{"compound": "HgBa2S3 (101)", "space_group": "Pnma", "system": "top layer Ba, then S, S and S, from the bulk band edges", "method": "r2SCAN+rVV10", "surface ionization energy [eV]": 3.65}